1. diamond cubic Si (Fd-3m), Al on Si's site next to Zn on Si's site: r2SCAN complex binding energy for (Al_Si-Zn_Si)′ from Al_Si′ + Zn_Si× (energy released on pairing) 0.70 eV
2. α-quartz SiO2 (P3221), B on Si's site next to N on O's site: HSE06 (remark: B_Si–N_O(+2) has rearranged away from the named sites; the host may rearrange around B_Si–N_O(+2)) complex binding energy for (B_Si-N_O)•• from B_Si• + N_O• (energy released on pairing) 2.75 eV
3. InGaZnO4 (P2/m), Ga on Zn's site next to W on In's site, an ordered alloy: r2SCAN (remark: Ga_Zn–W_In(+4) may not be converged; W_In(+3) may not be converged) complex binding energy for (Ga_Zn-W_In)•••• from Ga_Zn• + W_In••• (energy released on pairing) -0.76 eV
4. InP, Zn substitutional on In neighboring a Cd substitutional on In: HSE06 (remark: the host may rearrange around Cd_In–Zn_In(0)) complex binding energy for (Cd_In-Zn_In)× from Cd_In′ + Zn_In′ + 2 h⁺ (energy released on pairing) 0.22 eV
5. bixbyite In2O3 (Ia-3), Al on In's site next to Si on In's site: HSE06 complex binding energy for (Al_In-Si_In)•• from Al_In• + Si_In• (energy released on pairing) 0.52 eV, complex binding energy for (Al_In-Si_In)• from Al_In× + Si_In• (energy released on pairing) 0.17 eV
6. AlN, Li substitutional on Al neighboring a Ge substitutional on Al: HSE06 complex binding energy for Fermi level at the valence band maximum (energy released on pairing) -0.20 eV, complex binding energy for Fermi level in the middle of the gap (energy released on pairing) 1.19 eV, complex binding energy for Fermi level at the conduction band minimum (energy released on pairing) -0.47 eV, complex binding energy for neutral defects (energy released on pairing) 4.87 eV
7. monoclinic ZrO₂ (P2₁/c), La substitutional on Zr neighboring a Hf substitutional on Zr: PBE0 (remark: the host may rearrange around Hf_Zr–La_Zr(+1); the host may rearrange around La_Zr(+1)) complex binding energy for (Hf_Zr-La_Zr)• from Hf_Zr× + La_Zr• (energy released on pairing) 0.02 eV
8. corundum (Al₂O₃), Al monovacancy neighboring a Ca substitutional on Al: PBE0 (remark: Ca_Al–v_Al(-1) can rearrange into a lower defect; Ca_Al–v_Al can rearrange into a lower defect; v_Al can rearrange into a lower defect) complex binding energy for (Ca_Al-V_Al)′ from Ca_Al′ + V_Al× (energy released on pairing) 1.00 eV